Calculations on GdIn3 in Pm-3m with r2SCAN+D4 (remark: in its own antiferromagnetic order) yield a magnetic moment of 0.00 μB per formula unit.

With optB86b-vdW, we obtain for PbSbF9 in C2/c a magnetic moment of 0.00 μB per formula unit.

With r2SCAN, we obtain for Cr2AsN in Pmmn a magnetic moment of 0.00 μB per formula unit.

Calculations on Ba3LaLu2ScO9 in R3 with r2SCAN yield a magnetic moment per formula unit of 0.00 μB.

With r2SCAN+U, we obtain for Sr2CrWO6 in I4/mmm a total magnetic moment per formula unit of 0.00 μB.

Calculations on β′-AgZn in Pm-3m with r2SCAN yield a total spin moment of 0.00 μB per formula unit.

With r2SCAN+U, we obtain for Na2Fe(AsO4)(CO3) in P2_1/m a magnetic moment per formula unit of 0.00 μB.

With PBE+D3(BJ), we obtain for Cu2SeSO8 in Amm2 (remark: another spin order may be lower) a net magnetic moment of 2.00 μB per formula unit.

With r2SCAN+rVV10, we obtain for Cs8Rb2AgCu4Nb4AsTe20 in C2 a magnetic moment of 0.00 μB/formula unit.

Calculations on K2LiCuF6 in Fm-3m with r2SCAN+U yield a magnetic moment per formula unit of 0.00 μB.

With r2SCAN+rVV10, we obtain for Al2SnS4 in Pnna a net moment of 0.00 μB per formula unit.

Calculations on Pt2In6Te in I4/mmm with PBE yield a total spin moment of 0.00 μB per formula unit.

Calculations on Sc3Ti4ReN8 in Cm with r2SCAN yield a net moment of 0.00 μB/formula unit.

Calculations on Th(SO4)2 in I4/m with r2SCAN+rVV10 yield a net moment of 0.00 μB/formula unit.

With r2SCAN, we obtain for TaPtCu in Pnma a net magnetic moment per formula unit of 0.00 μB.

Calculations on MoO3 (molybdenum trioxide) in P4/nmm with r2SCAN+rVV10 yield a net magnetic moment per formula unit of 0.00 μB.

Calculations on BiCoC3O3 in I4_1/amd with r2SCAN+rVV10 yield a net moment of 0.00 μB/formula unit.

With rev-vdW-DF2, we obtain for CuNbTe2 in P2_1/m a magnetic moment per formula unit of 0.00 μB.

With r2SCAN, we obtain for Y3Co6Al2 in Im-3m a magnetic moment of 6.65 μB per formula unit.

Calculations on NiTiTe2 in Pmna with r2SCAN+rVV10 yield a net magnetic moment per formula unit of 0.00 μB.

With r2SCAN, we obtain for CuRh2Se4 in Fd-3m a net moment of 0.00 μB per formula unit.

Calculations on TiAu2 in I4/mmm with revPBE+D3 (remark: in its own antiferromagnetic order) yield a net moment per formula unit of 0.00 μB.

With PBEsol, we obtain for Cu4Si in I4/m a magnetic moment per formula unit of 0.00 μB.

With LDA, we obtain for Nb3Mn5Co3Zn in P3m1 a total magnetic moment of 0.00 μB per formula unit.